Simulation summary

1. BBa3O7P (P63mc), n-type carriers: r2SCAN with spin–orbit coupling thermopower at 600 K for a doping level of 1e+18 cm⁻³ -536 uV/K, thermopower at 600 K for a doping level of 1e+19 cm⁻³ -339 uV/K, thermopower at 600 K for a doping level of 1e+20 cm⁻³ -154 uV/K, thermopower at 600 K for a doping level of 1e+21 cm⁻³ -36 uV/K
2. BaGaHSn (P3m1), mobile holes (h⁺): r2SCAN with spin–orbit coupling (remark: The undoped crystal's own electrons and holes change the coefficient by 10 μV/K or more up to 10¹⁸ per cm³ at 600 K and up to 10¹⁹ at 900 K, and the second set's often at heavier doping and lower temperature too. Those values hang on the gap, and on giving electrons and holes the same relaxation time. r2SCAN usually makes a gap too narrow. HSE06 gives these bands a gap of 0.69 eV) thermopower at 600 K for a doping level of 1e+18 cm⁻³ 379 uV/K, thermopower at 600 K for a doping level of 1e+19 cm⁻³ 222 uV/K, thermopower at 600 K for a doping level of 1e+20 cm⁻³ 115 uV/K
3. SrY2S4 (Cmcm), electrons: r2SCAN with spin–orbit coupling thermopower at 600 K for a doping level of 1e+18 cm⁻³ -533 uV/K, thermopower at 600 K for a doping level of 1e+19 cm⁻³ -336 uV/K, thermopower at 600 K for a doping level of 1e+20 cm⁻³ -154 uV/K, thermopower at 600 K for a doping level of 1e+21 cm⁻³ -40 uV/K
4. LiAlP2S6 (C2/c), holes: r2SCAN with spin–orbit coupling thermopower at 600 K for a doping level of 1e+18 cm⁻³ 728 uV/K, thermopower at 600 K for a doping level of 1e+19 cm⁻³ 530 uV/K, thermopower at 600 K for a doping level of 1e+20 cm⁻³ 333 uV/K, thermopower at 600 K for a doping level of 1e+21 cm⁻³ 145 uV/K
5. AgBaF6Rh (P312), mobile holes (h⁺): HSE06 with spin–orbit coupling (remark: The holes are so heavy that they may hop rather than move in bands, which the calculation assumes) thermopower at 600 K for a doping level of 1e+18 cm⁻³ 874 uV/K, thermopower at 600 K for a doping level of 1e+19 cm⁻³ 676 uV/K, thermopower at 600 K for a doping level of 1e+20 cm⁻³ 477 uV/K, thermopower at 600 K for a doping level of 1e+21 cm⁻³ 276 uV/K
6. Bi2O2Te (I4/mmm), n-type carriers: r2SCAN with spin–orbit coupling (remark: The undoped crystal's own electrons and holes change the coefficient by 10 μV/K or more up to 10¹⁹ per cm³ at 300 K, up to 10²⁰ at 600 K and up to 10²⁰ at 900 K, and the second set's often at heavier doping and lower temperature too. Those values, of which some even have their sign reversed, hang on the overlap, and on giving electrons and holes the same relaxation time. r2SCAN can close a real gap. HSE06 gives these bands a gap of 0.05 eV) thermopower at 600 K for a doping level of 1e+18 cm⁻³ -4 uV/K, thermopower at 600 K for a doping level of 1e+19 cm⁻³ -10 uV/K, thermopower at 600 K for a doping level of 1e+20 cm⁻³ -63 uV/K, thermopower at 600 K for a doping level of 1e+21 cm⁻³ -42 uV/K
7. ThTa2O7 (C2/m), holes: HSE06 with spin–orbit coupling thermopower at 600 K for a doping level of 1e+18 cm⁻³ 707 uV/K, thermopower at 600 K for a doping level of 1e+19 cm⁻³ 508 uV/K, thermopower at 600 K for a doping level of 1e+20 cm⁻³ 311 uV/K, thermopower at 600 K for a doping level of 1e+21 cm⁻³ 121 uV/K
8. BaHI (P4/nmm), n-type carriers: r2SCAN with spin–orbit coupling thermopower at 600 K for a doping level of 1e+18 cm⁻³ -496 uV/K, thermopower at 600 K for a doping level of 1e+19 cm⁻³ -301 uV/K, thermopower at 600 K for a doping level of 1e+20 cm⁻³ -127 uV/K
9. CuMo2O8Sb (C2/c), mobile holes (h⁺): HSE06 with spin–orbit coupling (remark: The holes are so heavy that they may hop rather than move in bands, which the calculation assumes) thermopower at 600 K for a doping level of 1e+18 cm⁻³ 803 uV/K, thermopower at 600 K for a doping level of 1e+19 cm⁻³ 604 uV/K, thermopower at 600 K for a doping level of 1e+20 cm⁻³ 406 uV/K, thermopower at 600 K for a doping level of 1e+21 cm⁻³ 204 uV/K
10. AuP (Imma), n-type carriers: HSE06 with spin–orbit coupling thermopower at 600 K for a doping level of 1e+18 cm⁻³ -464 uV/K, thermopower at 600 K for a doping level of 1e+19 cm⁻³ -271 uV/K, thermopower at 600 K for a doping level of 1e+20 cm⁻³ -115 uV/K
11. chalcopyrite P2SiZn, n-type carriers: r2SCAN with spin–orbit coupling thermopower at 600 K for a doping level of 1e+18 cm⁻³ -580 uV/K, thermopower at 600 K for a doping level of 1e+19 cm⁻³ -384 uV/K, thermopower at 600 K for a doping level of 1e+20 cm⁻³ -203 uV/K, thermopower at 600 K for a doping level of 1e+21 cm⁻³ -70 uV/K
12. Ca4OCl6 (P63mc), electrons: r2SCAN with spin–orbit coupling thermopower at 600 K for a doping level of 1e+18 cm⁻³ -766 uV/K, thermopower at 600 K for a doping level of 1e+19 cm⁻³ -567 uV/K, thermopower at 600 K for a doping level of 1e+20 cm⁻³ -369 uV/K, thermopower at 600 K for a doping level of 1e+21 cm⁻³ -174 uV/K
13. Sr2Zn2O2TeSe (P3m1), holes: HSE06 with spin–orbit coupling thermopower at 600 K for a doping level of 1e+18 cm⁻³ 481 uV/K, thermopower at 600 K for a doping level of 1e+19 cm⁻³ 283 uV/K, thermopower at 600 K for a doping level of 1e+20 cm⁻³ 96 uV/K
14. AgIn3P2Te2 (P-4m2), holes: HSE06 with spin–orbit coupling thermopower at 600 K for a doping level of 1e+18 cm⁻³ 591 uV/K, thermopower at 600 K for a doping level of 1e+19 cm⁻³ 406 uV/K, thermopower at 600 K for a doping level of 1e+20 cm⁻³ 252 uV/K, thermopower at 600 K for a doping level of 1e+21 cm⁻³ 111 uV/K
15. HfCuGe (I4/mmm), electrons: HSE06 with spin–orbit coupling thermopower at 600 K for a doping level of 1e+18 cm⁻³ -3 uV/K, thermopower at 600 K for a doping level of 1e+19 cm⁻³ -3 uV/K, thermopower at 600 K for a doping level of 1e+20 cm⁻³ -3 uV/K, thermopower at 600 K for a doping level of 1e+21 cm⁻³ -1 uV/K
16. F7SnY (P21/c), mobile holes (h⁺): HSE06 with spin–orbit coupling (remark: The holes are so heavy that they may hop rather than move in bands, which the calculation assumes) thermopower at 600 K for a doping level of 1e+18 cm⁻³ 819 uV/K, thermopower at 600 K for a doping level of 1e+19 cm⁻³ 621 uV/K, thermopower at 600 K for a doping level of 1e+20 cm⁻³ 422 uV/K, thermopower at 600 K for a doping level of 1e+21 cm⁻³ 224 uV/K
17. GaP, mobile holes (h⁺): HSE06 with spin–orbit coupling thermopower at 600 K for a doping level of 1e+18 cm⁻³ 616 uV/K, thermopower at 600 K for a doping level of 1e+19 cm⁻³ 419 uV/K, thermopower at 600 K for a doping level of 1e+20 cm⁻³ 231 uV/K, thermopower at 600 K for a doping level of 1e+21 cm⁻³ 80 uV/K
18. Ag5BiF8 (I-4m2), n-type carriers: r2SCAN with spin–orbit coupling thermopower at 600 K for a doping level of 1e+18 cm⁻³ -663 uV/K, thermopower at 600 K for a doping level of 1e+19 cm⁻³ -465 uV/K, thermopower at 600 K for a doping level of 1e+20 cm⁻³ -268 uV/K, thermopower at 600 K for a doping level of 1e+21 cm⁻³ -92 uV/K
19. Cu2HgGeTe2S2 (Fmm2), electrons: HSE06 with spin–orbit coupling thermopower at 600 K for a doping level of 1e+18 cm⁻³ -353 uV/K, thermopower at 600 K for a doping level of 1e+19 cm⁻³ -219 uV/K, thermopower at 600 K for a doping level of 1e+20 cm⁻³ -85 uV/K
20. RbAlF4 (P4/mbm), electrons: r2SCAN with spin–orbit coupling thermopower at 600 K for a doping level of 1e+18 cm⁻³ -494 uV/K, thermopower at 600 K for a doping level of 1e+19 cm⁻³ -299 uV/K, thermopower at 600 K for a doping level of 1e+20 cm⁻³ -124 uV/K
21. AgAlO2 (Pna21), electrons: r2SCAN with spin–orbit coupling thermopower at 600 K for a doping level of 1e+18 cm⁻³ -463 uV/K, thermopower at 600 K for a doping level of 1e+19 cm⁻³ -269 uV/K, thermopower at 600 K for a doping level of 1e+20 cm⁻³ -104 uV/K
22. AgLaSSrTe2 (Cmcm), n-type carriers: r2SCAN with spin–orbit coupling thermopower at 600 K for a doping level of 1e+18 cm⁻³ -533 uV/K, thermopower at 600 K for a doping level of 1e+19 cm⁻³ -337 uV/K, thermopower at 600 K for a doping level of 1e+20 cm⁻³ -157 uV/K, thermopower at 600 K for a doping level of 1e+21 cm⁻³ -52 uV/K
23. C4H14Li2O12P4 (C2/c), electrons: HSE06 with spin–orbit coupling thermopower at 600 K for a doping level of 1e+18 cm⁻³ -542 uV/K, thermopower at 600 K for a doping level of 1e+19 cm⁻³ -345 uV/K, thermopower at 600 K for a doping level of 1e+20 cm⁻³ -162 uV/K, thermopower at 600 K for a doping level of 1e+21 cm⁻³ -38 uV/K
24. FeNiSb2Ti2 (R3m), mobile holes (h⁺): r2SCAN with spin–orbit coupling (remark: The undoped crystal's own electrons and holes change the coefficient by 10 μV/K or more up to 10¹⁹ per cm³ at 900 K, and the second set's often at heavier doping and lower temperature too. Those values hang on the gap, and on giving electrons and holes the same relaxation time. HSE06 gives these bands a gap of 1.50 eV) thermopower at 600 K for a doping level of 1e+18 cm⁻³ 749 uV/K, thermopower at 600 K for a doping level of 1e+19 cm⁻³ 551 uV/K, thermopower at 600 K for a doping level of 1e+20 cm⁻³ 356 uV/K, thermopower at 600 K for a doping level of 1e+21 cm⁻³ 183 uV/K